First-principles data

According to DFT-r2SCAN, YMg5Ir in Cmcm, No. 63 has an E above hull of 3 meV per atom, an E_coh of 3.13 eV per atom, a total DOS at the Fermi energy of 0.37 per eV per atom, an unrenormalised electronic heat capacity coefficient of 6.09 mJ/(mol K²), a theoretical density of 4.39 g/cm³ and a formation energy per atom including spin-orbit coupling of -0.298 eV per atom.
At the DFT-r2SCAN level, Ba12SrPd7 in R-3, No. 148 shows an E above hull of 28 meV per atom, an E_coh of 3.19 eV per atom, a total DOS at the Fermi energy of 0.40 per eV per atom, an unrenormalised electronic heat capacity coefficient of 19.0 mJ/(mol K²) and a theoretical density of 4.70 g/cm³.
According to r2SCAN+rVV10, amorphous As18Se41Si23Te18 (remark: a learned potential made the glass) has a vibrational entropy at 300 K of 4.57 k_B per atom and a zero point energy E_ZP of 33.8 meV per atom.
At the DFT-r2SCAN level, MgNi2O4 in I41/amd shows an E above hull of 29 meV per atom, an E_coh of 4.81 eV per atom, a total DOS at the Fermi energy of 0.03 per eV per atom, an unrenormalised electronic heat capacity coefficient of 0.49 mJ/(mol K²) and a theoretical density of 4.93 g/cm³.
According to DFT-r2SCAN, YRu4As12 in Im-3, No. 204 has an E above hull of 47 meV per atom, an E_coh of 4.23 eV per atom, a total DOS at the Fermi energy of 0.39 per eV per atom, an unrenormalised electronic heat capacity coefficient of 15.6 mJ/(mol K²) and a theoretical density of 7.48 g/cm³.
According to DFT-r2SCAN, HfZr2Sn2 in P4/mbm, No. 127 has an E above hull of 63 meV per atom, an E_coh of 5.37 eV per atom, a total DOS at the Fermi energy of 0.70 per eV per atom, an unrenormalised electronic heat capacity coefficient of 8.25 mJ/(mol K²), a theoretical density of 8.81 g/cm³ and a formation energy per atom including spin-orbit coupling of -0.521 eV per atom.
According to PBEsol+DMFT, VGe2 in P6222 (+2.4% biaxial strain in the (11-20) plane) has a Sommerfeld constant of 8.961 mJ/(mol K²).
At the r2SCAN+rVV10 level, LiSO3F in C2/m, No. 12 shows a phonon entropy S_ph(50 K) of 15.6 J/(mol K), a phonon entropy S_ph(100 K) of 40.8 J/(mol K), a phonon entropy S_ph(200 K) of 82.8 J/(mol K), a phonon entropy S_ph(298 K) of 117.6 J/(mol K), a phonon entropy S_ph(600 K) of 197.4 J/(mol K) and a phonon entropy S_ph(1000 K) of 266.4 J/(mol K).
According to PET-OMAD-S (machine-learned potential), HfGe3O8 in Cmmm, No. 65 has a lowest optical phonon frequency at Γ (imaginary shown as negative) of 75.27 cm-1, a coefficient of linear expansion at 300 K averaged over the three principal axes of 4.450 ppm/K, a Grüneisen parameter at 300 K of 0.966, a C_p at 300 K of 220.0 J/(mol K) and an entropy at 298.15 K of 200.4 J/(mol K).
At the DFT-r2SCAN level, Ti2Ni3 in Cmcm, No. 63 shows an E above hull of 15 meV per atom, an E_coh of 5.08 eV per atom, a total DOS at the Fermi energy of 0.66 per eV per atom, an unrenormalised electronic heat capacity coefficient of 7.70 mJ/(mol K²) and a theoretical density of 7.16 g/cm³.
At the DFT-r2SCAN level, Gd2SiO5 in P21/c, No. 14 shows an average atomic volume at 300 K of 13.10 Å^3/atom, a density at 300 K of 6.70 g/cm³, a static bulk modulus B_0 of 134 GPa, an incompressibility at 0 K of 130 GPa, an incompressibility at 300 K of 124 GPa and a constant-pressure heat capacity at 300 K of 148.8 J/(mol K). In the lab, it shows a density of 6.7 g/cm³ (GSO scintillator).
At the PBEsol+DMFT level, Pt3Pd in Cmmm shows a Sommerfeld constant of 17.372 mJ/(mol K²).
At the r2SCAN+rVV10 level, La4YS4 in I4/m, No. 87 shows an E above hull of 81 meV per atom, an E_coh of 5.84 eV per atom, a total DOS at the Fermi energy of 0.69 per eV per atom, an unrenormalised electronic heat capacity coefficient of 14.58 mJ/(mol K²) and a theoretical density of 5.35 g/cm³.
At the PBEsol+DMFT level, Mn2Al in Fmmm, No. 69 shows a Sommerfeld constant of 7.860 mJ/(mol K²).
According to DFT-r2SCAN, MoPd4Ag in Pmmm, No. 47 has an E above hull of 12 meV per atom, an E_coh of 4.22 eV per atom, a total DOS at the Fermi energy of 0.56 per eV per atom, an unrenormalised electronic heat capacity coefficient of 7.86 mJ/(mol K²) and a theoretical density of 11.44 g/cm³.
According to DFT-r2SCAN, Sr2PdPt3Zn4 in P-4m2, No. 115 has an E above hull of 0.0 meV per atom, an E_coh of 3.80 eV per atom, a total DOS at the Fermi energy of 0.31 per eV per atom, an unrenormalised electronic heat capacity coefficient of 7.2 mJ/(mol K²), a theoretical density of 9.64 g/cm³ and a formation energy per atom including spin-orbit coupling of -0.711 eV per atom.